Compound  Space group  System  Functional  Remark  Calculated minimum direct energy gap [eV]
LaYO3  P63/mmc  -  vdW-DF3-opt2  -  3.526
SiGeC2  P3m1  at 4 GPa  r2SCAN0  -  5.316
Sr3HfTiO7 (strontium hafnium titanium oxide)  I4mm  +2.25% biaxial strain in the (110) plane, other dimensions held  PBE0  -  4.235
Mg2 S4 Si1  P-3m1  -  DD-RSH-CAM  -  3.889
CuNb13O33 (copper niobium oxide)  C2/m  -  CAM-B3LYP  doubtful: the k-mesh, or the interpolation on it, may be too coarse  6.245
BaGaBO4  Pnma  on the lattice of PbGaBO4  TASK  -  5.738
InAl4Sb5 (indium aluminum antimonide)  I-4  -  DD-r2SCANH  -  1.979
RbK2LaBr6 (rubidium potassium lanthanum bromide)  R3  on the lattice of RbK2LaI6  M05  -  5.942